{"compound": "cubic ZnLa3Br3", "space_group": "Pm-3m", "method": "r²SCAN", "formation energy [eV per atom]": -1.49}
{"compound": "HfSi5C6", "space_group": "P3m1", "method": "MACE-MPA-0 (machine-learned potential)", "formation energy [eV per atom]": -0.13}
{"compound": "orthorhombic CuIrCe", "space_group": "Pnma", "method": "r²SCAN", "formation energy [eV per atom]": -0.52}
{"compound": "monoclinic ReLi2O3", "space_group": "C2/m", "method": "r²SCAN", "formation energy [eV per atom]": -1.96}
{"compound": "hexagonal NiKCl3", "space_group": "P63cm", "method": "r2SCAN+U+rVV10", "formation energy [eV per atom]": -1.53}
{"compound": "cubic NbC", "space_group": "F-43m", "method": "PBE", "formation energy [eV per atom]": -0.05, "lab value": "NbC (NaCl type, Fm-3m): formation enthalpy = -33 kcal/mol (298 K)"}
{"compound": "RaBa3Ta2O9", "space_group": "P321", "method": "r²SCAN", "formation energy [eV per atom]": -3.19}
{"compound": "pyrite-type SiO2", "method": "r²SCAN", "formation energy [eV per atom]": -2.48, "lab value": "SiO2 (phase not stated): formation enthalpy = -911 kJ/mol"}
{"compound": "orthorhombic WKF7", "space_group": "Cmcm", "method": "r²SCAN", "formation energy [eV per atom]": -2.96}
{"compound": "tetragonal AlLaGe", "space_group": "I41md", "method": "PBE", "formation energy [eV per atom]": -0.71}
{"compound": "monoclinic In3CuPb2S7", "space_group": "Cm", "method": "r²SCAN", "formation energy [eV per atom]": -0.65}
{"compound": "YCo2Al2C", "space_group": "P4/mmm", "method": "r²SCAN", "formation energy [eV per atom]": -0.29}
{"compound": "monoclinic ordered SnS0.75Se0.25", "space_group": "C2/m", "method": "PBE", "formation energy [eV per atom]": -0.41}
{"compound": "monoclinic ordered PdGa0.5Al0.5", "space_group": "P21", "method": "r²SCAN", "formation energy [eV per atom]": -0.79}
{"compound": "BeZnS2", "space_group": "P3m1", "method": "SevenNet-0 (machine-learned potential)", "formation energy [eV per atom]": -0.88}
{"compound": "monoclinic PtPdI4", "space_group": "P21", "method": "rev-vdW-DF2", "formation energy [eV per atom]": -0.17}